Computed values

crystal, theory, remark, calculated Tauc gap [eV], refractive index at 633 nm
amorphous 71TiO₂-15HfO₂-14ZrO₂ (mol%), r2SCAN with HSE06's shift, a learned potential made the glass, 4.178, 2.345
amorphous 42.9In₂O₃–27.1WO₃–20ZnO–10SnO₂ (mol%), r2SCAN with HSE06's shift, a learned potential made the glass, 3.19, 2.092